Computed values

formula & space group & case & functional & electronic DOS in a window of about ±0.4 eV centered on the Fermi energy [states/eV per atom] \\
\hline
Mg$_{2}$Cu$_{3}$Ge & P6$_{3}$/mmc & - & SCAN+rVV10 & 0.205 \\
ZrB2 & P-3m1 & Y substituting for Zr, 1 in 18 & DFT-r2SCAN & 0.076 \\
MnGaSi & I4/mmm & point defect $\mathrm{V_{Ga}}$ (q = 0), 30 atoms/cell & r²SCAN+rVV10 & 0.566 \\
WMoSn & I4/mmm & point defect $\mathrm{V_{W}}$ (q = 0), 30 atoms/cell & HISS & 0.305 \\
CaAu$_{2}$Al & P6$_{3}$/mmc & point defect $\mathrm{Ni_{Au}}$, 6.25% Ni doping & DFT-PBEsol & 0.424 \\
Ti3VN4 & Cmmm & neutral V vacancy, 32-atom cell & SCAN & 0.434 \\
Ge$_{8}$Bi$_{2}$AsP$_{3}$ & Pm & - & DFT-HSE06 & 0.291 \\
Ta$_{3}$NbV$_{6}$Si$_{6}$ & Amm2 & point defect $\mathrm{Pb_{V}}$ (14-fold site), 16.7% Pb doping & DFT-HSE06 & 0.470 \\